formula; symmetry; system; theory; result
NdPdZn; P6̄2m, #189; -; r2SCAN meta-GGA; "L* 79; a* (CIELAB colour) -2; b* value 7"
ZrSnTe₃; Fddd, #70; temperature: 600, bands: hse06, carriers: holes, doping: 19; AMSET without the carriers' screening of phonons (r2SCAN's bands fitted to HSE06's, with spin-orbit coupling); "p-type carrier mobility at 600 K computed with AMSET 20 cm²/(V s); polar optical phonon scattering rate of holes in the pure crystal at 600 K 140.5 per ps; μh (p = 10¹⁹ cm⁻³, 600 K, AMSET) 18 cm²/(V s); σ (p = 10¹⁹ cm⁻³, 600 K, AMSET) 30 S/cm; p-type Seebeck coefficient S (10¹⁹ cm⁻³, 600 K, AMSET) 417 μV/K; p-type PF_max (AMSET, 600 K) 14.8 μW/(cm K²)"
La₆YSc; P4/mmm, #123; -; r2SCAN meta-GGA; "intraband plasma frequency 3.06 eV; Fermi velocity vF (rms) 3.34 ×10⁵ m/s; λ × ρ0 18.6 ×10⁻¹⁶ Ω m²; plasma frequency along the direction where it is lowest 1.95 eV; maximum plasma frequency 3.48 eV; ρ0λ along the best axis 14.4 ×10⁻¹⁶ Ω m²"
ordered RbAuSe₀.₅S₀.₅; Amm2, #38; -; r2SCAN+rVV10; "average net Bader charge per Rb atom 0.81 e; average net Bader charge per Au atom -0.12 e; average net Bader charge per Se atom -0.64 e; average net Bader charge per S atom -0.75 e"
LaPd₄Au; Cmmm, #65; -; r2SCAN meta-GGA; formation enthalpy -0.6 eV per atom
Nb₂Br₈Cl; P1̄, #2; -; r2SCAN+rVV10; "E_above_hull 73 meV per atom; E_coh per atom 3.45 eV per atom; density ρ 3.96 g/cm^3"
Sc₆Sn₂B; Fm3̄m, #225; -; r2SCAN meta-GGA; "shear modulus G 47.0 GPa; elastic modulus (E) 116 GPa; Poisson ratio 0.24; density ρ 4.47 g/cm^3; inverse volume compressibility 74.3 GPa; elastic anisotropy (universal index) 0.40"
YMg₂Sn₃; Cmmm, #65; -; r2SCAN meta-GGA; computed energy band gap 0.0 eV
ordered Hf₀.₅Ti₀.₅Ag; P4mm, #99; -; r2SCAN meta-GGA; computed band gap with SOC 0.00 eV
Mg₄Au₅Ge; P4/mmm, #123; -; r2SCAN meta-GGA; total DOS at the Fermi energy calculated with SOC 0.26 per eV per atom
HfTa₂Ge₂; P4/mbm, #127; +2% uniaxial strain along [110]; HSEsol+SOC; computed energy band gap 0.0 eV
ordered Ge₀.₄₃₇₅Si₀.₅₆₂₅; P1, #1; -; r2SCAN meta-GGA; "electron density-of-states effective mass 0.58 m₀; electron effective density of states (Nc) at 300 K 1.1e+19 per cm³; gap to the next-higher conduction band 0.03 eV; hole effective mass mp* 0.30 m₀; valence band DOS mass 0.78 m₀; effective density of states in the valence band at 300 K 1.7e+19 per cm³"